Calculations on rhombohedral MgSc2HfO6 in R-3 with GGA-PBEsol yield a volume of the unit cell (hexagonal axes, 30 atoms) of 359.1 Å³ and a volume per atom of 11.97 Å³.